Simulation summary

According to r2SCAN+U, YbV2O6 in C2/m, no. 12 has a states at the Fermi level of 0.42 per eV per atom. According to HSE, NaGa2HfSiN5 in Pm has a computed least direct gap of 2.04 eV. According to HSE, PbZnO2 in Pnma, no. 62 has a volume of 17 Å³ per atom. At the r²SCAN level, ZnHfN2 in I-42d shows a mean Bader charge (Zn) of 1.08 e, a mean Bader charge (Hf) of 2.30 e and a mean Bader charge (N) of -1.69 e. According to r2SCAN+rVV10 shifted to the HSE06 gap, LiYNpS4 in Imma, no. 74 has a refractive index at long wavelengths of 2.24, an electronic permittivity of 5.01, a refractive index at 589 nm of 2.35, a birefringence at long wavelengths of 0.095, a birefringence at 589 nm of 0.131 and an onset of direct absorption at 1 per μm of 2.92 eV. At the r²SCAN level, Y6AgAu3In2 in I4mm, no. 107 shows a volume of 24 Å³ per atom. At the r2SCAN+rVV10 level, NbAl2C3 in P21/c shows a volume of 12 Å³ per atom. According to r²SCAN, Sr2Zn5Sn3 in P4mm has a nearest neighbours (Zn–Zn) of 2.58 Å, a nearest neighbours (Zn–Sn) of 2.69 Å and a nearest neighbours (Sr–Sn) of 3.44 Å. According to MACE-MPA-0 (machine-learned potential), Sn4PbZnSe6 in C2/m has a volume of 27 Å³ per atom. According to r²SCAN, Hf2Zr6Co3Au in C222, no. 21 has a volume of 19 Å³ per atom. At the r²SCAN level, a neutral Mn-on-Ta antisite in TaVMn2Ir2Al2 in P-4m2 (32-atom cell) (remark: doubtful: the run may have ended in a false, metastable or unconverged electronic or spin state) shows a mean outward shift of the defect site's first shell of neighbours of -0.002 Å and a largest shift of a host atom of 0.045 Å. At the r²SCAN level, BaCa2Ga2Al3 in P63/mmc, no. 194 shows a quadrupole coupling size (Ca) of 0.064 MHz, a highest NQR line (Ca) of 0.014 MHz, a field gradient Vzz (Ga) of -2.97 ×10²¹ V/m², a field gradient's asymmetry (Ga) of 0.00, a quadrupole coupling size (Ga) of 12.3 MHz and a highest NQR line (Ga) of 6.13 MHz. At the r2SCAN with HSE06 band edges level, S on O's site in Ge(SeO3)2 in Pa-3 (remark: further charges may be stable) shows a transition level above valence band (+2/+1) of 1.30 eV, a transition level below conduction band (+2/+1) of 3.79 eV, a transition level above valence band (+1/0) of 1.33 eV, a transition level below conduction band (+1/0) of 3.76 eV, a transition level above valence band (0/-1) of 4.66 eV and a transition level below conduction band (0/-1) of 0.44 eV. At the r²SCAN level, a (001)-oriented surface of Ti4Ta5O in Immm, no. 71 shows a surface energy of 2.2 J/m². At the r²SCAN level, Ba5Ag4Zn in P4/mmm, no. 123 shows an electrons per atom (filled shells, Ba 5p) of 6.0, a band centre from the Fermi level (filled shells, Ba 5p) of -14.34 eV, an electrons per atom (filled shells, Ag 4d) of 9.9, a band centre from the Fermi level (filled shells, Ag 4d) of -4.88 eV, an electrons per atom (filled shells, Zn 3d) of 10 and a band centre from the Fermi level (filled shells, Zn 3d) of -7.18 eV. At the r²SCAN level, HfTi4Mn in C2/m, no. 12 shows a states at Fermi level with spin-orbit coupling of 0.71 per eV per atom and a cohesive energy with spin-orbit coupling of 4.66 eV/atom. According to r2SCAN+rVV10, the (001) surface of C12H10O2PbS2 in P21/c (ending in H over H (out of HO), half a plane of H2C4, O (out of HO), C and C, from the bulk band edges) has a surface electron affinity of 3.4 eV. According to r2SCAN shifted to the HSE06 gap, FeAsSe in P21, no. 4 has a computed onset above band gap of 0.11 eV, an onset of direct absorption at 10 per μm of 1.84 eV, a direct absorption at 589 nm of 15 per μm and an efficiency of an ideal solar cell 0.5 μm thick by direct absorption of 26.2 %. At the r2SCAN+rVV10 level, a (001)-oriented surface of CaMnSb2 in P4/nmm, no. 129 (Ca termination above Sb) shows a work function of 2.2 eV. According to r2SCAN + SOC, free holes in melilite-type La2Be2GeO7 has a highest power factor over relaxation time (300 K) of 5.6 ×10¹⁰ W/(m K² s), a highest power factor over relaxation time (600 K) of 9.5 ×10¹⁰ W/(m K² s) and a highest power factor over relaxation time (900 K) of 11 ×10¹⁰ W/(m K² s). According to r²SCAN, Y3Mg2Au3Cd in Amm2 has a colour CIELAB (L*) of 83, a colour CIELAB (a*) of -4, a colour CIELAB (b*) of 6 and a colour CIELAB (C*) of 7. At the r²SCAN level, Sc2MgPd9 in P4/mmm, no. 123 shows a colour CIELAB (L*) of 81, a colour CIELAB (a*) of -6, a colour CIELAB (b*) of -9 and a colour CIELAB (C*) of 11. At the r2SCAN+U level, NiPt2O2(AsO4) in C2/c, no. 15 shows a states at the Fermi level of 0.11 per eV per atom. At the r²SCAN level, PuGa5 in I4/mmm shows a formation energy of -0.3 eV per atom.